When Hf3TeS2H3Br3 (space group No. 8) is calculated with r2SCAN+rVV10 (remark: doubtful), the mean electron effective mass is 0.69 electron masses.
We ran r2SCAN on the lithium osmium oxide Li3OsO4 (space group No. 13) and found that its mean electron effective mass is 11.00 electron masses.
When the lanthanum silver tin telluride LaAgSnTe3 (space group No. 11) is calculated with r2SCAN+rVV10, the mean electron effective mass is 0.66 electron masses.
When the strontium calcium palladium oxide Sr7CaPd2O12 (space group No. 155) is calculated with r2SCAN, the mean electron effective mass is 4.00 electron masses.
When the lithium palladium fluoride LiPdF4 (space group No. 14) is calculated with r2SCAN, the mean electron effective mass is 3.20 electron masses.
When the calcium arsenide Ca5As8 (space group No. 12) is calculated with LDA, the mean electron effective mass is 0.35 electron masses.
When LiK5SbAs (space group No. 160) is calculated with HSE06, the mean electron effective mass is 0.16 electron masses.
We ran BEEF-vdW on MnAlSi (space group I4mm) (remark: doubtful) and found that its mean electron effective mass is 1.04 electron masses.
When Li2FeVP2O8 (space group No. 11) is calculated with r2SCAN+U, the mean electron effective mass is 17.00 electron masses.
We ran rVV10 on C5H6N2O4 (space group No. 2) (at 3 GPa) (remark: doubtful) and found that its mean electron effective mass is 2.61 electron masses.
When Mg2Be2STe3 (space group No. 25) is calculated with PBEsol, the mean electron effective mass is 0.35 electron masses.
We ran r2SCAN on PbSnHgMgP4 (space group No. 82) and found that its mean electron effective mass is 0.05 electron masses.
We ran r2SCAN on PbCl2-type SrF2 and found that its mean electron effective mass is 0.50 electron masses.
We ran SCAN+rVV10 on the aluminum gold oxide Al3AuO6 (space group No. 2) (at 2 GPa) and found that its mean electron effective mass is 2.32 electron masses.
When SnSc2Si3O11 (space group No. 1) is calculated with HSE06+D3(BJ), the mean electron effective mass is 0.74 electron masses.
We ran r2SCAN+rVV10 on AlGaMgTe3Se (space group No. 1) and found that its mean electron effective mass is 0.41 electron masses.